{"compound": "praseodymium tribromide (PrBr3)", "space_group": "No. 176", "method": "r²SCAN+rVV10", "phonon contribution to the entropy (T = 50 K) [J/(mol K)]": 24.8, "phonon contribution to the entropy (T = 100 K) [J/(mol K)]": 69.2, "phonon contribution to the entropy (T = 200 K) [J/(mol K)]": 130.4, "phonon contribution to the entropy (T = 298 K) [J/(mol K)]": 168.4, "phonon contribution to the entropy (T = 600 K) [J/(mol K)]": 237.2, "phonon contribution to the entropy (T = 1000 K) [J/(mol K)]": 288.0, "measured": "standard entropy = 192.4 J/(mol K) (298.15 K)"}